SrPd(SO3)2 (P-1, triclinic) | r2SCAN+rVV10 | unit cell volume (Z = 1): 161.5 Å³ | volume per atom: 16.15 Å³
B3 zinc(II) oxide | HSE06 hybrid DFT | unit cell volume: 95.44 Å³ | number of formula units Z: 4 | volume per atom: 11.93 Å³
SrZnSn2O6 (P4/mmm, tetragonal) | r2SCAN meta-GGA | unit cell volume (Z = 1): 129.5 Å³
WRu2Ir (Cmcm, orthorhombic) | DFT (PBEsol) | unit cell volume (16 atoms): 223.7 Å³ | volume per atom: 13.98 Å³
RuSi2 (Fm-3m) | r2SCAN meta-GGA | unit cell volume: 179.0 Å³ | number of formula units Z: 4
C12H12BIN8Pb (P-1, triclinic) | r2SCAN+rVV10 | unit cell volume (70 atoms): 829.5 Å³ | volume per atom: 11.85 Å³
CaGe2 (Cmmm) | DFT-LDA | unit cell volume: 131.8 Å³ | number of atoms in the cell: 6 | volume per atom: 21.97 Å³
Nb2Cu (I4/mcm, tetragonal) | PET-MAD-S 1.6 (machine-learned potential) | unit cell volume (Z = 4): 192.5 Å³
FeAu2In (Pmmm, orthorhombic) | HSE06 hybrid DFT | unit cell volume (4 atoms): 70.12 Å³
Au2GaSn2 (Cmc21, orthorhombic) | HSE12s | unit cell volume (20 atoms): 484.2 Å³
211 MAX phase Hf2AlC | r2SCAN meta-GGA (remark: doubtful) | unit cell volume (Z = 2): 131.9 Å³
LiGeSbTe3 (Cm, monoclinic) | r2SCAN+rVV10 | unit cell volume (Z = 2): 333.8 Å³
BaPtAuBiSb (P21/m, monoclinic) | r2SCAN meta-GGA | unit cell volume (Z = 2): 264.5 Å³
C11b Ti2Pd | DFT (PBEsol) | unit cell volume (6 atoms): 93.30 Å³ | volume per atom: 15.55 Å³
SrZnSb (P63/mmc, hexagonal) | DFT (PBEsol) | unit cell volume (Z = 2): 160.0 Å³
Y2GeS4 (Fd-3m, cubic) | r2SCAN+rVV10 | unit cell volume (Z = 8): 1418 Å³ | volume per atom: 25.32 Å³
β-beryllium hydroxide | r2SCAN+rVV10 | unit cell volume: 145.4 Å³ | number of atoms in the cell: 20 | volume per atom: 7.270 Å³
ordered AlP0.75As0.25 (Pm, monoclinic) | DFT (PBEsol) | unit cell volume: 336.7 Å³ | number of atoms in the cell: 16 | volume per atom: 21.05 Å³
ordered Si0.5Sn0.5 (P63mc, hexagonal) | GFN1-xTB (tight binding) | unit cell volume (8 atoms): 220.0 Å³
FeCr4VS8 (P2/m, monoclinic) | HSE06 hybrid DFT | unit cell volume: 240.1 Å³ | number of formula units Z: 1
Ba4Ti3O10 (I4/mmm) | MACE-MPA-0 (machine-learned potential) | unit cell volume (34 atoms): 483.1 Å³ | volume per atom: 14.21 Å³
cesium hexafluorogermanate (Cs2GeF6) (Fm-3m, cubic) | DFT (PBEsol) | unit cell volume: 715.1 Å³ | number of atoms in the cell: 36
Ba3LaAu2Ga6 (P6/mmm, hexagonal) | r2SCAN meta-GGA | unit cell volume: 329.5 Å³ | number of formula units Z: 1 | volume per atom: 27.46 Å³
ordered Mg0.6Zn0.4S (Immm, orthorhombic) | DFT (PBE) | unit cell volume: 352.1 Å³ | number of atoms in the cell: 20
TbCuAs2 (P4/nmm, tetragonal) | DFT (PBE) | unit cell volume: 152.1 Å³ | number of formula units Z: 2
LiLu4AlSe8 (F-43m) | DFT (PBEsol) | unit cell volume: 1415 Å³ | number of formula units Z: 4
CsCd4PAs2 (P4/mmm, tetragonal) | SevenNet-l3i5 (machine-learned potential) | unit cell volume: 223.4 Å³ | number of formula units Z: 1 | volume per atom: 27.93 Å³
Al3CrO6 (R3, rhombohedral) | DFT (PBE) | unit cell volume (hexagonal axes, Z = 3): 271.8 Å³
WZ indium(III) arsenide | PET-OMAD-S (machine-learned potential) | unit cell volume: 113.1 Å³ | number of atoms in the cell: 4 | volume per atom: 28.27 Å³
Cs3AuSi4 (Pmmn) | r2SCAN meta-GGA | unit cell volume (16 atoms): 567.4 Å³ | volume per atom: 35.46 Å³
GdIBr (R3m) | r2SCAN+rVV10 | unit cell volume (hexagonal axes): 297.8 Å³ | number of atoms in the cell: 9
Ti3V3Sb2 (R32, rhombohedral) | r2SCAN meta-GGA | unit cell volume (hexagonal axes): 393.1 Å³ | number of formula units Z: 3